{"formula": "HfCoPd2", "sg": "P4/mmm", "xc": "DFT-r2SCAN", "abs(C_Q) for Co [MHz]": 7.42, "highest Co NQR frequency [MHz]": 1.59, "V_zz(Pd) [×10²¹ V/m²]": -5.88, "asymmetry parameter of the electric field gradient at Pd": 0.10, "abs(C_Q) for Pd [MHz]": 93.8, "highest Pd NQR frequency [MHz]": 28.1}
{"formula": "LaCoRhGa2", "sg": "P21/m", "xc": "DFT-r2SCAN", "abs(C_Q) for Co [MHz]": 50.9, "highest Co NQR frequency [MHz]": 10.9, "V_zz(Rh) [×10²¹ V/m²]": 8.80, "asymmetry parameter of the electric field gradient at Rh": 0.06}
{"formula": "CaTiIrO6", "sg": "P-31c", "xc": "DFT-r2SCAN", "abs(C_Q) for Ti [MHz]": 7.65, "highest Ti NQR frequency [MHz]": 1.64, "V_zz(O) [×10²¹ V/m²]": 6.61, "abs(C_Q) for O [MHz]": 4.09, "highest O NQR frequency [MHz]": 1.22}
{"formula": "Mg2Ir2Ge", "sg": "C2/c", "xc": "DFT-r2SCAN", "abs(C_Q) for Ge [MHz]": 76.8, "highest Ge NQR frequency [MHz]": 12.6}
{"formula": "Sc2Rh5CuSi2", "sg": "P4/mbm", "xc": "DFT-r2SCAN", "abs(C_Q) for Cu [MHz]": 6.76, "highest Cu NQR frequency [MHz]": 3.38, "V_zz(Si) [×10²¹ V/m²]": -1.52, "asymmetry parameter of the electric field gradient at Si": 0.58}
{"formula": "CsLuNiSe3", "sg": "P21/m", "xc": "r2SCAN+rVV10", "abs(C_Q) for Lu [MHz]": 488, "highest Lu NQR frequency [MHz]": 104, "V_zz(Ni) [×10²¹ V/m²]": -4.65, "asymmetry parameter of the electric field gradient at Ni": 0.91, "abs(C_Q) for Ni [MHz]": 18.2, "highest Ni NQR frequency [MHz]": 10.3}
{"formula": "CsKSn2Sb2", "sg": "P3m1", "xc": "r2SCAN+rVV10", "abs(C_Q) for K [MHz]": 0.822, "highest K NQR frequency [MHz]": 0.411}
{"formula": "Cs2MgPu2Se6", "sg": "C2/m", "xc": "r2SCAN+rVV10", "abs(C_Q) for Mg [MHz]": 0.491, "highest Mg NQR frequency [MHz]": 0.133}
{"formula": "K3HgI3", "sg": "R-3", "xc": "r2SCAN+rVV10", "abs(C_Q) for I [MHz]": 24.2, "highest I NQR frequency [MHz]": 7.05}
{"formula": "ScNi3Ge2", "sg": "P63/mmc", "xc": "DFT-r2SCAN", "abs(C_Q) for Ge [MHz]": 24.7, "highest Ge NQR frequency [MHz]": 4.11}
{"formula": "Co14NiPd", "sg": "Amm2", "xc": "DFT-r2SCAN", "abs(C_Q) for Pd [MHz]": 22.9, "highest Pd NQR frequency [MHz]": 6.80}
{"formula": "manganese gallium selenide", "sg": "I-42m", "xc": "DFT-r2SCAN", "abs(C_Q) for Ga [MHz]": 1.04, "highest Ga NQR frequency [MHz]": 0.518, "V_zz(Se) [×10²¹ V/m²]": -23.5, "asymmetry parameter of the electric field gradient at Se": 0.59}
{"formula": "GaAlTe2", "sg": "P-6m2", "xc": "r2SCAN+rVV10", "abs(C_Q) for Al [MHz]": 11.9, "highest Al NQR frequency [MHz]": 3.57}
{"formula": "RbUTaS6", "sg": "P312", "xc": "r2SCAN+rVV10", "abs(C_Q) for S [MHz]": 4.40, "highest S NQR frequency [MHz]": 2.31}
{"formula": "K2SrGaBr5", "sg": "Cmc21", "xc": "r2SCAN+rVV10", "abs(C_Q) for Ga [MHz]": 15.5, "highest Ga NQR frequency [MHz]": 7.83}
{"formula": "PdInSn", "sg": "Fmmm", "xc": "DFT-r2SCAN", "abs(C_Q) for In [MHz]": 107, "highest In NQR frequency [MHz]": 17.6, "V_zz(Sn) [×10²¹ V/m²]": -10.2, "asymmetry parameter of the electric field gradient at Sn": 0.61}
{"formula": "LaScZn2Al2", "sg": "P-3m1", "xc": "DFT-r2SCAN", "abs(C_Q) for Sc [MHz]": 7.92, "highest Sc NQR frequency [MHz]": 1.70, "V_zz(Zn) [×10²¹ V/m²]": 4.31, "asymmetry parameter of the electric field gradient at Zn": 0.00, "abs(C_Q) for Zn [MHz]": 12.7, "highest Zn NQR frequency [MHz]": 3.81}
{"formula": "Na2BaOsO5", "sg": "Immm", "xc": "DFT-r2SCAN", "abs(C_Q) for Ba [MHz]": 77.6, "highest Ba NQR frequency [MHz]": 38.8}
{"formula": "BaPdAuSn2", "sg": "P4/nmm", "xc": "DFT-r2SCAN", "abs(C_Q) for Pd [MHz]": 10.6, "highest Pd NQR frequency [MHz]": 3.17}
{"formula": "BiGaO3", "sg": "Pmc21", "xc": "DFT-r2SCAN", "abs(C_Q) for Ga [MHz]": 13.5, "highest Ga NQR frequency [MHz]": 6.82}
{"formula": "CuNi2AsO6", "sg": "P1", "xc": "r2SCAN+U", "abs(C_Q) for As [MHz]": 12.5, "highest As NQR frequency [MHz]": 6.36}
{"formula": "ZrPt5Al", "sg": "P4/mmm", "xc": "DFT-r2SCAN", "abs(C_Q) for Al [MHz]": 0.689, "highest Al NQR frequency [MHz]": 0.207}
{"formula": "VMo2Cr6", "sg": "C2/m", "xc": "DFT-r2SCAN", "abs(C_Q) for Mo [MHz]": 0.792, "highest Mo NQR frequency [MHz]": 0.230}
{"formula": "Na5LuMo4O16", "sg": "I41/a", "xc": "DFT-r2SCAN", "abs(C_Q) for Mo [MHz]": 3.99, "highest Mo NQR frequency [MHz]": 1.19}
{"formula": "TaVAl2", "sg": "I4/mmm", "xc": "DFT-r2SCAN", "abs(C_Q) for V [MHz]": 5.96, "highest V NQR frequency [MHz]": 1.28, "V_zz(Al) [×10²¹ V/m²]": -2.36, "asymmetry parameter of the electric field gradient at Al": 0.00, "abs(C_Q) for Al [MHz]": 8.37, "highest Al NQR frequency [MHz]": 2.51}
{"formula": "BaCrF4", "sg": "C2/m", "xc": "r2SCAN+U", "abs(C_Q) for Cr [MHz]": 10.3, "highest Cr NQR frequency [MHz]": 5.39, "V_zz(F) [×10²¹ V/m²]": 5.50, "asymmetry parameter of the electric field gradient at F": 0.21}
{"formula": "ScPd5S", "sg": "P4/mmm", "xc": "DFT-r2SCAN", "abs(C_Q) for S [MHz]": 5.36, "highest S NQR frequency [MHz]": 2.68}
{"formula": "Ba2NiCuN", "sg": "P4/mmm", "xc": "DFT-r2SCAN", "abs(C_Q) for Ni [MHz]": 11.0, "highest Ni NQR frequency [MHz]": 5.48, "V_zz(Cu) [×10²¹ V/m²]": -1.99, "asymmetry parameter of the electric field gradient at Cu": 0.00, "abs(C_Q) for Cu [MHz]": 10.6, "highest Cu NQR frequency [MHz]": 5.28}
{"formula": "Cs2LiScI6", "sg": "P-3m1", "xc": "r2SCAN+rVV10", "abs(C_Q) for Li [MHz]": 0.015, "highest Li NQR frequency [MHz]": 0.007, "V_zz(Sc) [×10²¹ V/m²]": -0.171, "asymmetry parameter of the electric field gradient at Sc": 0.00, "abs(C_Q) for Sc [MHz]": 0.911, "highest Sc NQR frequency [MHz]": 0.195}
{"formula": "Ba2CuS3", "sg": "Immm", "xc": "r2SCAN+rVV10", "abs(C_Q) for Cu [MHz]": 13.7, "highest Cu NQR frequency [MHz]": 7.85}
{"formula": "RbMgZnCl5", "sg": "C2/c", "xc": "r2SCAN+rVV10", "abs(C_Q) for Mg [MHz]": 7.92, "highest Mg NQR frequency [MHz]": 2.23, "V_zz(Zn) [×10²¹ V/m²]": -1.19, "asymmetry parameter of the electric field gradient at Zn": 0.64, "abs(C_Q) for Zn [MHz]": 3.51, "highest Zn NQR frequency [MHz]": 0.987}
{"formula": "CaPdIn2", "sg": "Cmcm", "xc": "DFT-r2SCAN", "abs(C_Q) for In [MHz]": 145, "highest In NQR frequency [MHz]": 23.9}